DFT results

r2SCAN+U gives FeOF [P4/mbm] a net magnetic moment of 0.00 μB/formula unit.